When Cu3NbSe4(100) (P-43m) on a BiOCl(001) (P4/nmm) substrate is calculated with r2SCAN+rVV10, the closest atomic contact across the interface is 2.37 Å.

We ran r2SCAN+rVV10 on P63/mmc Ti2AlC(0001) on F-43m YNiBi(110) and found that its closest atomic contact across the interface is 2.51 Å and its interface dipole is 1.33 eV.

When Co(111) (Fm-3m) on a Sb2Te3(0001) (R-3m) substrate is calculated with r2SCAN+rVV10, the closest atomic contact across the interface is 2.62 Å and the interface dipole is 0.88 eV.

We ran r2SCAN+rVV10 on ZrPtGe(001) (Pnma) on a KLuS2(0001) (R-3m) substrate and found that its closest atomic contact across the interface is 3.52 Å and its interface dipole is 2.91 eV.

When WTe2(001) (Pmn2_1) on a SrHCl(001) (P4/nmm) substrate is calculated with r2SCAN+rVV10, the closest atomic contact across the interface is 3.48 Å and the interface dipole is -0.0675 eV.

We ran r2SCAN+rVV10 on TaN(10-10) (P-6m2) on a BaMoO4(001) (I4_1/a) substrate and found that its closest atomic contact across the interface is 1.95 Å and its interface dipole is 2.45 eV.

We ran r2SCAN+rVV10 on Fm-3m CoSi2(111) on P-43m Cu3TaSe4(110) and found that its closest atomic contact across the interface is 2.33 Å and its interface dipole is 1.24 eV.

When Mn3Ga(001) (I4/mmm) on an Er2O2Se(01-11) (P-3m1) substrate is calculated with r2SCAN+rVV10, the closest atomic contact across the interface is 2.07 Å and the interface dipole is 0.99 eV.

We ran r2SCAN+rVV10 on Pbam Ru5Si3(110) on R-3m Bi2Se3(0001) and found that its closest atomic contact across the interface is 2.38 Å and its interface dipole is -0.435 eV.

We ran r2SCAN+rVV10 on P63/mmc Zr(10-11) on Pnma BaCl2(101) and found that its closest atomic contact across the interface is 2.73 Å and its interface dipole is 1.02 eV.

When Pnma Ni2Ge(001) on P-4m2 InGaSb2(112) [zincblende (110)] is calculated with r2SCAN+rVV10, the closest atomic contact across the interface is 2.36 Å and the interface dipole is 0.49 eV.

When Zr2Ni(101) (I4/mcm) on a PbSe(110) (Fm-3m) substrate is calculated with r2SCAN+rVV10, the closest atomic contact across the interface is 2.39 Å and the interface dipole is -0.527 eV.